LaCo$_{12}$B$_{6}$ (R$\bar{3}$m) / DFT (PBE) / unit cell volume (hexagonal axes, 57 atoms) 575.7 Å³
Cd2HgTe3 (I-4m2) / DFT (PBE) / unit cell volume (Z = 2) 433.9 Å³